First-principles data

compound	symmetry	system	theory	remark	result
K2PdCl6	Fm-3m	-	a calculation of effective masses (r²SCAN on HSE06's structure, without spin-orbit coupling)	-	greater of the electron and hole DOS masses m_DOS in r²SCAN 8.21 m_0
MgMoB4	P6/mmm	-	r²SCAN	-	volumetric mass density 5.00 g/cm3; energy relative to the most stable decomposition products 33 meV per atom; atomization energy per atom 5.67 eV/atom; DOS at the Fermi level 0.16 per eV per atom
SnSi3C4	P3m1	(0001)-plane biaxial strain: +3%, cell clamped out of plane	GGA-PBEsol	-	static dielectric constant 11.9
InTe	-	isolated sheet, bilayer, one layer rotated by 180°, Te directly above In	PBE+D3(BJ)	-	bilayer binding energy 0.298 J/m^2
Ba4Mo5O15	P4/m	-	r²SCAN	-	volumetric mass density 6.59 g/cm3; energy relative to the most stable decomposition products 48 meV per atom; atomization energy per atom 5.86 eV/atom; DOS at the Fermi level 0.19 per eV per atom
Hf2NbCN2	P-3m1	-	GGA-PBEsol	-	c33 479.9 GPa; c44 222.9 GPa; Drude plasma energy ħω_p averaged over directions 6.429 eV; ab-plane unscreened plasma frequency 6.745 eV; Drude plasma energy ħω_p along the c axis 5.746 eV; orientation-averaged ρλ product 9.214 10⁻¹⁶ Ω m²
BaLa2Ti2O7	I4/mmm	-	r²SCAN	-	heat of formation -3.44 eV/atom
HfNb2	P-3m1	-	GGA-PBE	doubtful: it includes the strain energy of another functional's geometry	heat of formation 0.08 eV/atom
NaScCu2P2	P-3m1	-	phonons alone in PBEsol, at 300 K	-	300 K mean free path of conduction electrons 14.9 nm
gamma-MnO(OH)	P2_1/c	-	r²SCAN+rVV10	-	G 73 GPa; modulus of elasticity 181 GPa
Sr2ScNbO6	P21/c	-	HSE	-	calculated electronic band gap 4.58 eV
ScSbCl6	R3	-	HSE	-	calculated smallest direct band-gap energy Eg,dir 4.38 eV